Calculated properties

crystal; symmetry; system; method; result
orthorhombic Ni(O2)2F2; Pca2_1; (110) surface, top layer O, then O and O; r2SCAN+rVV10; out-of-plane displacement of outer oxygen atoms (positive away from the slab centre) 0.01 angstrom
Ba3AlO4F; Pnma; (010) surface, ending in Ba over O; r²SCAN; out-of-plane displacement of outer barium atoms (positive away from the slab centre) -0.14 angstrom
monoclinic Ba3SrRu2O9; C2/c; (010) surface, top layer 2 Ba (out of Ba2Ru2), then 2 O, 2 O, 2 Ru (out of Ba2Ru2) and 4 O; r²SCAN; out-of-plane displacement of outer barium atoms (positive away from the slab centre) -0.28 angstrom
monoclinic CsOH·3H2O; P2_1/c; (001) surface, top layer H, then H; r2SCAN+rVV10; out-of-plane displacement of outer hydrogen atoms (positive away from the slab centre) 0.26 angstrom
triclinic Bi2S6O21; P-1; (100) surface, top layer 2 O (out of SO2), then O (out of SO), O, S (out of SO), S (out of SO2) and 2 O; r²SCAN; out-of-plane displacement of outer oxygen atoms (positive away from the slab centre) 0.11 angstrom
rhabdophane-type lanthanum phosphate; -; (11-20) surface, top layer half a layer of O, then half a layer of O, half a layer of La2P2, half a layer of O, 2 O, half a layer of O and LaP; r²SCAN; out-of-plane displacement of outer oxygen atoms (positive away from the slab centre) -0.11 angstrom
Zr5AlPb2; I4/mcm; (101) surface, ending in Zr over Pb; r²SCAN; out-of-plane displacement of outer zirconium atoms (positive away from the slab centre) -0.34 angstrom
monoclinic AgBi3S5; C2/m; (001) surface, top layer half a layer of Ag, then S; r²SCAN; out-of-plane displacement of outer silver atoms (positive away from the slab centre) -0.92 angstrom